DFT results

Formula, Space group, Functional, Result
ScReB2, Pnma, DFT-r2SCAN, ρ_calc 9.17 g/cc; energy relative to competing phases 15 meV/atom; crystal binding energy relative to isolated atoms 6.70 eV/atom; electronic density of states at the Fermi level N(E_F) 0.12 per eV per atom
Ba2CuO2Cl2, "I4/mmm, tetragonal", DFT-r2SCAN, largest atomic magnetic moment 0.50 Bohr magnetons; saturation magnetization 0.00 T; energy by which FM order is favored over the best competing order -65 meV per magnetic atom
Ni2GaAl2Si, "I-42d, tetragonal", DFT-r2SCAN, ρ_calc 5.23 g/cc; energy relative to competing phases 44 meV/atom; crystal binding energy relative to isolated atoms 4.46 eV/atom; electronic density of states at the Fermi level N(E_F) 0.37 per eV per atom
Heusler Fe2VAl, -, DFT-r2SCAN, ρ_calc 6.96 g/cc; energy relative to competing phases -49 meV/atom; crystal binding energy relative to isolated atoms 4.66 eV/atom